When BCa<sub>2</sub>N in C2/m is calculated with r2SCAN+rVV10, the repeat distance per layer in the bulk is 6.40 Å and the minimum interlayer atom–atom distance is 4.04 Å.